Calculated properties

PBEsol predicts that Rb2MgZn2S4 in C2/m, monoclinic has a computed Eg (direct) of 2.612 eV.